formula & symmetry & method & result \\
\hline
Ti4NbO5 & P4/mmm & DFT (r2SCAN) & magnetic moment per atom 0.0 μ_B/atom \\
Y$_4$CS$_3$ & I4/mmm, tetragonal & PET-OMAD-S (machine-learned potential) & volume 19 Å³ per atom \\
RbEuP$_4$O$_{12}$ & P2$_1$/c, monoclinic & DFT (r2SCAN) & EFG tensor eigenvalue V$_{zz}$ for Rb -3.44 ×10²¹ V/m²; Rb-site field-gradient asymmetry parameter 0.54; abs(C$_Q$) for Rb 11.1 MHz; highest pure quadrupole resonance frequency of rubidium 5.81 MHz \\
Na$_2$InAlF$_6$ & R3, rhombohedral & DFT (r2SCAN) & effective mass of electrons 0.91 m₀ \\